First-principles data

We ran PBE+U on Cs2AuMnF6 (Fm-3m) (remark: another spin order may be lower) and found that its total spin moment is 4.0 μB per formula unit.
We ran r2SCAN+rVV10 on Mo8TcS15 (P3m1) and found that its magnetic moment is 0.00 μB/formula unit.
When KCu4MgV3O13 (P21/m) is calculated with r2SCAN+U, the net magnetic moment is 0.00 μB per formula unit.
When FeO2 (iron dioxide) (I-42d) is calculated with r2SCAN meta-GGA, the magnetic moment is 0.00 μB per formula unit.
We ran BEEF-vdW on Mn4Co5Ni (P4/mmm) (remark: another spin order may be lower) and found that its magnetic moment per formula unit is 18.09 μB.
We ran r2SCAN meta-GGA on Cu3Ti4Te8 (P-3m1) (remark: the magnetic order is undecided) and found that its net moment is 0.00 μB/formula unit.
We ran r2SCAN meta-GGA on Sc6Mg2CN (Fm-3m) and found that its total magnetization is 1.43 μB per formula unit.
We ran r2SCAN meta-GGA on AgMg19Ge20N40 (P1) (remark: the magnetic order is undecided) and found that its net magnetic moment is 1.00 μB per formula unit.
We ran r2SCAN meta-GGA on CuAlSnS4 (I-4) and found that its total magnetization per formula unit is 0.00 μ_B.
When hexagonal HoH3O3 is calculated with r2SCAN meta-GGA (remark: other calculations of this phase find no net moment), the magnetic moment is 4.00 μB per formula unit.
When CaAcI5 (P2/m) is calculated with r2SCAN+rVV10, the magnetic moment per formula unit is 0.00 μB.
We ran r2SCAN meta-GGA on NaCdF3 (Pnma) and found that its total magnetization is 0.00 μB per formula unit.